First-principles data

Compound, Symmetry, Functional, Result
C4H5N3O2, No. 1, r2SCAN+D3(BJ)-ATM, unit cell volume 131.2 Å³; number of formula units Z 1; volume per atom 9.371 Å³
FeTaCl8, No. 63, r2SCAN+U+rVV10, unit cell volume 1072 Å³; number of atoms in the cell 40
CuPt-ordered Ga2PAs, No. 160, GFN1-xTB (tight binding), unit cell volume (hexagonal axes) 278.4 Å³; number of formula units Z 3; volume per atom 23.20 Å³
Sc3Fe3BeSi2, No. 189, DFT (r2SCAN), unit cell volume 137.0 Å³; number of atoms in the cell 9; volume per atom 15.22 Å³
Ge4Te3Se, No. 160, DFT (r2SCAN), unit cell volume (hexagonal axes) 648.5 Å³; number of formula units Z 3
Be3ZnTeS3, No. 160, hybrid DFT (HSE06), unit cell volume (hexagonal axes) 421.0 Å³; number of atoms in the cell 24
AlBN2, No. 160, DFT (LDA), unit cell volume (hexagonal axes) 96.37 Å³; number of formula units Z 3
Al12O17, No. 160, DFT (r2SCAN), "unit cell volume (hexagonal axes, Z = 3) 933.5 Å³"
Ta3In2Se6, No. 155, PET-OMat-S (machine-learned potential), unit cell volume (hexagonal axes) 803.6 Å³; number of formula units Z 3
Sc2InS, R3m, DFT (r2SCAN), "unit cell volume (hexagonal axes, 12 atoms) 251.9 Å³"
HfZrTiNi3PdAs4, No. 6, DFT (r2SCAN), unit cell volume (Z = 1) 176.2 Å³
Ni2Ge, No. 194, DFT (r2SCAN), unit cell volume 69.00 Å³; number of atoms in the cell 6; volume per atom 11.50 Å³
MoNi4, No. 87, DFT (r2SCAN), unit cell volume 113.3 Å³; number of formula units Z 2
Cr4GaAlC2, No. 187, PET-OMat-S (machine-learned potential), unit cell volume 89.15 Å³; number of formula units Z 1
ScMnC, No. 12, DFT (r2SCAN), unit cell volume (Z = 4) 143.3 Å³
wurtzite-derived Zn3WN4, -, hybrid DFT (HSE06), unit cell volume 196.6 Å³; number of formula units Z 2